[r²SCAN] Hf3ZrMn8 [R3m]: formation enthalpy = -0.15 eV/atom
[HSE] MgHg3Se4 [P-43m], Hg on Se's site: trap level E_t − E_v (+2/+1) = 0.75 eV, trap depth E_c − E_t (+2/+1) = 0.01 eV, trap level E_t − E_v (+1/0) = 0.77 eV, donor ionization energy (+1/0) = 0.00 eV
[HSE] Ag2GeSeS2 [Cmc21]: theoretical minimum direct energy gap = 1.45 eV
[HSE12s] Y2MgAl [P4/mmm]: theoretical VBM–CBM gap = 0.00 eV
[r2SCAN and r2SCAN+rVV10] Pb2HgO2Cl2 [C2/m]: high-frequency relative permittivity = 4.96, ionic dielectric constant ε_ion = 23.0, refr. index = 2.23, birefringence magnitude = 0.069, electronic zero-frequency reflectivity R(0) = 0.144, electronic polarizability = 20.4 Å³ per formula unit
[r2SCAN+rVV10] Cr(110)/AgGaSe2(101) interface (remark: this method failed a lab check: work of separation): work per unit area to separate the interface into two free surfaces = 2.11 J/m2
[r²SCAN] Ag3SbBr2F6 [C2/m], 121Sb Mössbauer effect: Sb isomer shift relative to InSb = 9.61 mm/s, quadrupole coupling eQV_zz at the Sb site = -0.93 mm/s, electric field gradient V_zz at Sb = 2.12 ×10²¹ V/m², quadrupole asymmetry parameter for antimony = 0.40
[GGA-PBEsol] Ga2Si2O7 [C2/m], -3.6% uniaxial strain along [001], other dimensions held: harmonic average of the effective mass of holes over crystal directions = 1.478 m0, strain energy per atom = 15.14 meV/atom, uniaxial tensile stress (negative in compression) = -12.37 GPa